Computed values

* Bi$_3$Ca$_5$F (I4/mcm), oxygen incorporated on the fluorine sublattice: HSE06 trap level E$_t$ − E$_v$ (−/0) 0.00 eV, trap depth E$_c$ − E$_t$ (−/0) 0.42 eV
* kyanite (Al$_2$O$_5$Si), magnesium incorporated on the aluminum sublattice, on the 2i (0.45, 0.7, 0.7) site: r2SCAN with HSE06 band edges (remark: further charges may be stable) trap level E$_t$ − E$_v$ (−/0) 1.49 eV, trap depth E$_c$ − E$_t$ (−/0) 6.21 eV
* Mg2SnSiP4 (I-4), P vacancy: DD-RSH-CAM trap level E$_t$ − E$_v$ (−/0) 1.70 eV, trap depth E$_c$ − E$_t$ (−/0) 0.80 eV
* niobium oxide trifluoride (NbOF$_3$) (Cmcm), niobium interstitial: DD-RSH-CAM trap level E$_t$ − E$_v$ (4+/5+) 4.33 eV, trap depth E$_c$ − E$_t$ (4+/5+) 1.53 eV, trap level E$_t$ − E$_v$ (3+/4+) 5.20 eV, trap depth E$_c$ − E$_t$ (3+/4+) 0.65 eV
* amorphous Al–N–O (42.9 at.% Al, 14.3 at.% N and 42.9 at.% O), chlorine incorporated on the nitrogen site, average over sites: HSE06 (remark: this method failed its lab check in oxides; a learned potential made the glass; the carrier often lies away from the defect) trap level E$_t$ − E$_v$ (+/2+) 3.64 eV, trap depth E$_c$ − E$_t$ (+/2+) 0.93 eV, trap level E$_t$ − E$_v$ (0/+) 3.29 eV, trap depth E$_c$ − E$_t$ (0/+) 1.28 eV
* α-quartz germanium oxide (P3$_1$21), nitrogen incorporated on the oxygen sublattice complexed with silicon incorporated on the germanium sublattice: r2SCAN trap level E$_t$ − E$_v$ (0/+) 0.76 eV, trap level E$_t$ − E$_v$ (−/0) 2.75 eV
* cubic double perovskite barium magnesium tungstate, antisite magnesium on the tungsten sublattice: r2SCAN with HSE06 band edges trap level E$_t$ − E$_v$ (4−/3−) 2.39 eV, trap depth E$_c$ − E$_t$ (4−/3−) 1.93 eV
* hexagonal BaTiO3 (P63/mmc), interstitial O: HSE06 (remark: further charges may be stable; The perfect crystal gains by a distortion that a defect or a carrier set off in another calculation, so it is probably unstable at 0 K, and these numbers are for the undistorted form) trap level E$_t$ − E$_v$ (2−/0) 2.27 eV, trap depth E$_c$ − E$_t$ (2−/0) 1.04 eV